With r²SCAN+rVV10, we obtain for K2CaCu2Se4 (space group C2/m) a cell volume per atom of 24.7 Å³/atom.

With r2SCAN, we obtain for Ni1 Pt2 (space group I4_1/amd, no. 141) a cell volume per atom of 13.9 Å³/atom.

With HSEsol, we obtain for ordered Cs0.5K0.5LiTe (space group P4mm, no. 99) a calculated lowest direct band-gap energy E_dir of 3.022 eV.

With r2SCAN, we obtain for Sc4MgHf2 (space group R-3m) (remark: metallic, and in good metals electrons carry most of the heat) a Pugh's ratio B/G of 1.58, a longitudinal elastic wave velocity (v_l) of 4.64 km s⁻¹, a S-wave velocity V_S of 2.72 km s⁻¹, an average sound velocity of 3.02 km s⁻¹, a θ_D of 312 K and a glass limit of κ_lat of 0.68 W/(m·K).

Calculations on Bi2 Fe1 O6 Pd1 (space group P2_1/c, no. 14) with r²SCAN+U yield a n(Pd 4d) per atom summed over filled states of 8.2, a Pd 4d-band center vs. VBM (occupied states) of -3.45 eV, a n(O 2p) per atom summed over filled states of 5.0 and an O 2p-band center vs. VBM (occupied states) of -3.66 eV.

Calculations on free holes in post-aragonite strontium carbonate with HSE06 + SOC yield a Seebeck coefficient α for a doping density of 1e+18/cm³ at 900 K of 775 μV/K, a Seebeck coefficient α for a doping density of 1e+19/cm³ at 900 K of 576 μV/K, a Seebeck coefficient α for a doping density of 1e+20/cm³ at 900 K of 379 μV/K and a Seebeck coefficient α for a doping density of 1e+21/cm³ at 900 K of 191 μV/K.

Calculations on K3Fe5(PO4)6 (space group C2/c) with r²SCAN+U yield a Weiss temperature of -154 K.

Calculations on barium stannate (space group Pnma, no. 62) with r²SCAN shifted to the HSE06 gap yield a refractive index for 589 nm light polarised parallel to the a-axis of 1.85, a refractive index n_b at 589 nm of 1.84 and a refractive index at 589 nm for light polarized along c of 1.89. Experiment gives BaSnO3 (cubic perovskite, Pm-3m) a refractive index of 2.35 (single crystal, at 355 nm) and a refractive index of 1.92 (single crystal, at 1800 nm).

Calculations on Co4IrS8 (space group C2/m) with HSE06 yield a maximum magnitude of the atomic-sphere moment μ(Ir) of 0.42 Bohr magnetons.

With r2SCAN, we obtain for Co1 Rh4 V4 (space group I4/mmm, no. 139) a d_NN(V–Co) of 2.58 angstrom and a d_NN(V–Rh) of 2.59 angstrom.

Calculations on W3MoSe4S4 (space group P3m1) with r²SCAN+rVV10 yield an E_above_hull of 14 meV/atom, an E_coh of 5.31 eV/atom, a mass density of 7.81 g/cm³ and a formation enthalpy with spin-orbit coupling of -0.768 eV/atom.

Calculations on conduction electrons in O7 Ta2 Th1 (space group C2/m, no. 12) with HSE06 + SOC yield a Seebeck coefficient α for a doping density of 1e+18/cm³ at 300 K of -563 μV/K, a Seebeck coefficient α for a doping density of 1e+19/cm³ at 300 K of -365 μV/K, a Seebeck coefficient α for a doping density of 1e+20/cm³ at 300 K of -171 μV/K and a Seebeck coefficient α for a doping density of 1e+21/cm³ at 300 K of -26 μV/K.

Calculations on holes in CuScS2 (space group P3m1) with r²SCAN + SOC (remark: The undoped crystal's own electrons and holes change the coefficient by 10 μV/K or more up to 10¹⁸ per cm³ at 900 K, and the second set's often at heavier doping and lower temperature too. Those values hang on the gap, and on giving electrons and holes the same relaxation time. r2SCAN usually makes a gap too narrow. HSE06 gives these bands a gap of 1.89 eV) yield a Seebeck coefficient α for a doping density of 1e+18/cm³ at 600 K of 669 μV/K, a Seebeck coefficient α for a doping density of 1e+19/cm³ at 600 K of 472 μV/K, a Seebeck coefficient α for a doping density of 1e+20/cm³ at 600 K of 280 μV/K and a Seebeck coefficient α for a doping density of 1e+21/cm³ at 600 K of 118 μV/K.

Calculations on In1 Rh1 Zr1 (space group Pnma, no. 62) with r2SCAN yield a d_NN(Zr–Rh) of 2.56 angstrom and a d_NN(Rh–In) of 2.66 angstrom.

With r2SCAN, we obtain for Au1 In1 Zr2 (space group I4/mmm, no. 139) a n(Zr 4d) per atom summed over filled states of 3.1, a normalized first moment of the occupied Zr 4d projected density of states about E_F of -1.78 eV, a n(Au 5d) per atom summed over filled states of 9.5, a normalized first moment of the occupied Au 5d projected density of states about E_F of -4.99 eV, a n(In 5s) per atom summed over filled states of 1.2 and a normalized first moment of the occupied In 5s projected density of states about E_F of -6.11 eV.

Calculations on ordered Cd0.75Zn0.25S0.75Te0.25 (space group P3m1, no. 156) (ε_biax = +3% in the (0001) plane) with r2SCAN yield a minimum optical phonon frequency ω_min at the Γ point (imaginary modes negative) of 25.93 cm^-1.

Calculations on KPbInBr6 (space group P-31c) with r²SCAN+rVV10 shifted to the HSE06 gap yield an ordinary-ray index of refraction at a wavelength of 589 nm of 2.00 and a refractive index at 589 nm for light polarized along c of 1.95.

Calculations on Co1 La1 O6 Ru1 (space group P312, no. 149) with r²SCAN+U yield an unscreened Drude plasma energy of 1.23 eV, an absorptance averaged over the solar spectrum in the opaque limit of 76 %, a visible light transmission (VLT) through a 10 nm film of 64 %, an energy width ΔE of the hyperbolic window of 0.00 eV and a mean imaginary dielectric constant ε₂ due to interband transitions at wavelengths of 800 to 2500 nm of 2.4.

Calculations on Co1 Ni1 (space group I4_1/amd, no. 141) with r2SCAN yield a L* of 84, a CIELAB red-green coordinate a* of 0.00, a CIELAB b* of -1 and a C*_ab of 1.

Calculations on berlinite (aluminum phosphate) with r2SCAN yield a Fröhlich coupling constant α for electrons of 1.93, an electron polaron binding energy of 176 meV, a polaronic electron mass of 0.74 m_0 and a mean LO phonon frequency ω_LO of 89 meV.

Calculations on B1 Co2 Zn2 (space group P4/mbm, no. 127) with r2SCAN yield a plasma frequency ω_p of 1.23 eV, a √⟨v_F²⟩ of 2.35 ×10⁵ m/s, an electrical resistivity times electron MFP of 93.9 ×10⁻¹⁶ Ω m², a minimum plasma energy ħω_p of 0.87 eV, a largest principal value of ω_p of 1.74 eV and an electrical resistivity times electron mean free path (ρ·λ) for transport along the best axis of 77.9 ×10⁻¹⁶ Ω m².

Calculations on the (11-20) surface of KInSbH (space group R3m) (13.6 Å film) with PBEsol yield a surface ionization potential (IP) of 4.00 eV.

Calculations on the (21-34) face of Bi1 Gd6 O12 (space group R-3, no. 148) (outermost layer GdO3, subsurface Gd4BiO6) with r2SCAN yield a change in distance of the outermost O atoms from the slab midplane on relaxation of -0.01 angstrom and a change in distance of the outermost Gd atoms from the slab midplane on relaxation of -0.20 angstrom.

Calculations on F1 H3 O4 P1 Rb1 (space group Pna2_1, no. 33) with r2SCAN yield a C44 of 7.2 GPa, a C55 of 8.6 GPa and a C66 of 4.2 GPa.

Calculations on Va_{Sc} in Al1 O6 Sc1 Te1 (space group P-31c, no. 163) (at the allowed chemical potentials that minimize its formation energy) with r²SCAN with HSE06 band edges yield a formation energy in the +2 charge state with the Fermi level at the valence band maximum of 5.47 eV, a formation energy in the +1 charge state with the Fermi level at the valence band maximum of 6.44 eV, a formation energy in the -2 charge state with the Fermi level at the valence band maximum of 10.73 eV and a formation energy in the -3 charge state with the Fermi level at the valence band maximum of 12.86 eV.

Calculations on Al3 Pt1 Y3 (space group C2/m, no. 12) with r2SCAN yield a calculated band gap of 0.00 eV.

With r2SCAN, we obtain for Cs3OsO5 (space group Cmcm) an average Bader charge of Cs of 0.87 e, an average Bader charge of Os of 2.62 e and an average Bader charge of O of -1.05 e.

Calculations on Au1 La2 Zn1 (space group Pmma, no. 51) with r2SCAN yield an energy width ΔE of the hyperbolic window of 0.00 eV and a mean imaginary dielectric constant ε₂ due to interband transitions at wavelengths of 800 to 2500 nm of 34.

Calculations on Sr2Rh3Ir (space group R-3m) with r2SCAN yield a DOS(E_F) (with SOC) of 0.86 per eV per atom.

With r²SCAN+rVV10, we obtain for CrSnSe2 (space group P21/m) a resistivity–mean free path product along the worst axis of 259 ×10⁻¹⁶ Ω m².

With HSE06 + SOC, we obtain for conduction electrons in In1 O3 Sc1 (space group P6_3/mmc, no. 194) a Seebeck coefficient α for a doping density of 1e+18/cm³ at 600 K of -438 μV/K, a Seebeck coefficient α for a doping density of 1e+19/cm³ at 600 K of -245 μV/K and a Seebeck coefficient α for a doping density of 1e+20/cm³ at 600 K of -91 μV/K.

Calculations on manganese(III) fluoride (space group P4/m, no. 83) with r²SCAN+U yield a calculated minimum direct energy gap of 1.52 eV.